Formula	Space group	Method	Result
Pd₅Hg	C2/m, monoclinic	DFT (r2SCAN)	volume of the conventional unit cell (12 atoms) 188.6 Å³; volume per atom 15.72 Å³
Mg₂FeF₆	Fm3̄m, cubic	DFT (r2SCAN)	unit cell volume 411.6 Å³; number of formula units Z 4
RuNi3Pt2	Amm2	SevenNet-0 (machine-learned potential)	unit cell volume 159.0 Å³; number of formula units Z 2
TlRuF₆	R3̄, rhombohedral	DFT (r2SCAN)	cell volume V (hexagonal axes) 373.0 Å³; number of atoms in the cell 24
InIr₃S₆	I4₁/amd, tetragonal	r2SCAN+rVV10	cell volume V (80 atoms) 1564 Å³
ScYO₃	R3̄, rhombohedral	MACE-MPA-0 (machine-learned potential)	unit cell volume (hexagonal axes, Z = 6) 440.7 Å³; volume per atom 14.69 Å³
Sn₂S₃Se	P2/m, monoclinic	PBE+D3(BJ)	unit cell volume 278.7 Å³; number of atoms in the cell 12
ZnS	P4₂/mnm, tetragonal	DFT-PBEsol	unit cell volume 161.8 Å³; number of atoms in the cell 8